Computed values

Task: estimate the SOGGA result for tetragonal TaVMoRu (P4mm, no. 99).
Answer: electronic density of states near the Fermi level (within about 0.4 eV) 0.623 states/eV per atom

Task: estimate the r2SCAN result for LaNiIrSn2 (P4/nmm).
Answer: ħω_p (intraband, unscreened) 3.72 eV, lowest principal unscreened plasma frequency 2.90 eV, lowest plasmon frequency 14.01 eV, solar absorptance of an opaque sample 47 %, T$_{vis}$ of a 10 nm film 27 % and hyperbolic spectral bandwidth Δ(ħω) 0.00 eV

Q: What does r2SCAN+rVV10 give for monoclinic ordered Hf$_{0.5}$Ti$_{0.5}$Te$_{3}$ (Pm, no. 6)?
A: The electronic density of states near the Fermi level (within about 0.2 eV) is 0.258 states/eV per atom, the Voigt–Reuss–Hill shear modulus is 19.91 GPa, the Young's modulus E in the Hill approximation is 49.74 GPa and the Hill-averaged Poisson ratio is 0.249.

Task: estimate the HSE06 result for the (0001) surface of Co2CuSn4 (R-3m) (8.7 Å film).
Answer: electronic density of states near the Fermi level (within about 0.2 eV) 0.396 states/eV per atom

Q: What does r2SCAN+U+rVV10 shifted to the HSE06 gap give for hexagonal cesium manganese iodide (P6$_{3}$/mmc, no. 194)?
A: The ordinary index n$_{o}$ at 589 nm (E ⊥ c) is 2.07 and the refractive index n$_{c}$ at 589 nm is 2.08.

Q: What does HSE06 give for orthorhombic BaNiRuGe$_{2}$ (F222, no. 22)?
A: The calculated band gap is 0.0 eV.

Task: estimate the r2SCAN+rVV10 result for VO(S2O7)(SO4) (P-1).
Answer: EFG tensor eigenvalue V$_{zz}$ for V -3.92 ×10²¹ V/m², EFG asymmetry parameter η at the V site 0.86, V NQCC (absolute value) 4.92 MHz and max. NQR freq. (V) 0.971 MHz

Q: What does r2SCAN give for trigonal Al$_{2}$BAs$_{3}$ (P3m1, no. 156) (+3% biaxial strain in the (0001) plane)?
A: The out-of-plane strain normal to (0001) is -1.227 %.

Task: estimate the r2SCAN result for orthorhombic YbPtGe$_{2}$ (Immm, no. 71).
Answer: D(E$_{F}$) 0.53 per eV per atom

Task: estimate the r2SCAN+rVV10 result for hexagonal Mg (0001)/trigonal Sc$_{2}$C (0001).
Answer: minimum interfacial distance 3.05 angstrom and work function of Mg minus that of Sc$_{2}$C -0.335 eV

Task: estimate the r2SCAN result for trigonal BiGeTeO$_{6}$ (P$\bar{3}$1c, no. 163).
Answer: logarithmic volume derivative of the magnetic moment 0.01 and bulk modulus 139 GPa

Q: What does r2SCAN+rVV10 give for tetragonal magnesium indium telluride (I$\bar{4}$, no. 82) (at 600 K)?
A: The lattice contribution to the thermal conductivity is 1.3 W/(m·K), the isotopically pure lattice thermal conductivity is 1.3 W/(m·K), the κ$_{L}$ at 100 nm grain size is 0.96 W/(m·K), the phonon thermal diffusivity is 1.1 mm²/s, the constant-volume heat capacity is 1.17 MJ/(m³ K) and the heat-capacity-weighted mean anharmonic linewidth relative to frequency (%) is 2.9.

Q: What does r2SCAN give for Mg2TaN3 (C2/c)?
A: The elastic tensor component C$_{46}$ is -33.8 GPa.

Q: What does HSE06 give for ScAl2N3 (Immm)?
A: The calculated min. direct gap is 3.590 eV.

Q: What does r2SCAN+U give for triclinic Li$_{3}$WO$_{4}$ (P$\bar{1}$, no. 2)?
A: The W–O nearest-neighbor distance is 1.84 angstrom and the Li–O nearest-neighbor distance is 1.96 angstrom.

Q: What does r2SCAN give for tetragonal CaTiIr$_{2}$ (P4/mmm, no. 123)?
A: The average net Bader charge per Ca atom is 1.28 e, the average net Bader charge per Ti atom is 1.61 e and the average net Bader charge per Ir atom is -1.45 e.